Simulation summary

1. Hg3Se2Br2 [C2/m]: vdW-DF3-opt2 volume of the unit cell (Z = 8) 1630 Å³
2. Sn2ZrHfO6 [P21/c]: r2SCAN+rVV10 unit cell volume 552.8 Å³, number of atoms in the cell 40
3. Fe4CoNi3 [I4/mmm]: SevenNet-0 (machine-learned potential) unit cell volume 180.8 Å³, number of atoms in the cell 16
4. PdSnTe4 [P21/c]: PET-MAD-S 1.6 (machine-learned potential) conventional cell volume (12 atoms) 361.0 Å³, volume per atom 30.08 Å³
5. MgGeN2 [R-3m]: PBEsol unit cell volume (hexagonal axes) 164.6 Å³, number of formula units Z 3
6. Pd2RaBa3O6 [C2]: PET-MAD-S 1.6 (machine-learned potential) volume of the unit cell 425.3 Å³, number of formula units Z 2
7. ScAl2N3 [P-3m1]: r2SCANh cell volume V 55.44 Å³, number of atoms in the cell 6
8. MoCa2O4 [Pbca]: r2SCAN+U unit cell volume (Z = 4) 369.6 Å³
9. PbSi2CGe2 [Cm]: r2SCAN cell volume (Z = 2) 234.7 Å³, volume per atom 19.56 Å³
10. Be16BC7 [P4/mmm]: r2SCAN unit cell volume 164.9 Å³, number of atoms in the cell 24
11. Ga2In2TeS5 [Cm]: MACE-MPA-0+D3(BJ) (machine-learned potential) volume of the unit cell 480.5 Å³, number of atoms in the cell 20, volume per atom 24.03 Å³
12. Nb2B [R3m]: HSE06 volume of the conventional unit cell (hexagonal axes) 253.9 Å³, number of atoms in the cell 18
13. HfScZnAl3 [R3m]: PET-OMAD-S (machine-learned potential) conventional cell volume (hexagonal axes, 18 atoms) 304.2 Å³, volume per atom 16.90 Å³
14. Ti3AgS3 [P63/mmc]: LDA unit cell volume 248.3 Å³, number of atoms in the cell 14
15. CsAuCdSe2 [Cmme]: PET-OMAD-S (machine-learned potential) volume of the unit cell (Z = 4) 596.6 Å³, volume per atom 29.83 Å³
16. NiPdGe2 [Pmm2]: PBE unit cell volume (Z = 1) 59.44 Å³
17. InAgGeSe4 [I-4]: PET-OMat-S (machine-learned potential) cell volume 387.1 Å³, number of atoms in the cell 14
18. AlB2P3 [P3m1]: LDA unit cell volume (6 atoms) 83.66 Å³, volume per atom 13.94 Å³
19. MgAu2 [I4/mmm]: r2SCAN volume of the conventional unit cell 105.5 Å³, number of atoms in the cell 6, volume per atom 17.58 Å³
20. La8Fe4Ti4As3N12S [P4mm]: r2SCAN conventional cell volume (Z = 1) 509.8 Å³, volume per atom 15.93 Å³
21. TaScO4 [P-1]: SevenNet-l3i5 (machine-learned potential) volume of the conventional unit cell 134.8 Å³, number of atoms in the cell 12
22. LiMo3N4 [R3m]: r2SCAN volume of the conventional unit cell (hexagonal axes) 234.2 Å³, number of atoms in the cell 24
23. Ta3Zr5Ba3LiO21 [Cmc21]: r2SCAN volume of the unit cell 1864 Å³, number of formula units Z 4
24. Hg2STe [P4/mmm]: PBEsol+U conventional cell volume 96.24 Å³, number of formula units Z 1